DFT results

crystal	symmetry	method	result
Pd2In	No. 2	r2SCAN	volume of the conventional unit cell 98.96 Å³; number of atoms in the cell 6
TiO(SO3)	No. 82	r²SCAN+U+rVV10	cell volume V 623.5 Å³; number of atoms in the cell 48
MnBN2	No. 187	rVV10	conventional cell volume (4 atoms) 50.63 Å³
CaAuZn3	No. 107	PET-OMat-S (machine-learned potential)	unit cell volume 200.0 Å³; number of atoms in the cell 10
ordered ZnTe0.25Se0.25S0.5	No. 8	PBEsol	volume of the unit cell (16 atoms) 352.3 Å³
6H-ZnSe	P63mc	r2SCAN	cell volume 272.9 Å³; number of formula units Z 6; volume per atom 22.74 Å³
BaHfWO6	No. 58	r2SCAN	unit cell volume (Z = 4) 508.7 Å³
olivine MnFeSiO4	-	r²SCAN+U	unit cell volume (Z = 4) 318.4 Å³
titanium monosilicide	No. 65	PBEsol	volume of the unit cell (4 atoms) 56.40 Å³
Na2ThTeO6	R-3	r2SCAN	cell volume (hexagonal axes, 30 atoms) 409.8 Å³; volume per atom 13.66 Å³
BaPbF4	No. 166	r2SCAN	unit cell volume (hexagonal axes) 331.2 Å³; number of formula units Z 3
Mg3BAsO3	No. 194	SevenNet-l3i5 (machine-learned potential)	unit cell volume (Z = 2) 226.9 Å³
MoNiAl	No. 74	PBEsol	unit cell volume 154.0 Å³; number of formula units Z 4; volume per atom 12.83 Å³
MgZn6S7	No. 160	r2SCAN	unit cell volume (hexagonal axes) 838.7 Å³; number of formula units Z 3
Cs2BaPtO4	No. 119	OFR2	unit cell volume (Z = 2) 317.4 Å³; volume per atom 19.84 Å³
InAl4P3As2	No. 119	r²SCAN+SOC	conventional cell volume 448.2 Å³; number of formula units Z 2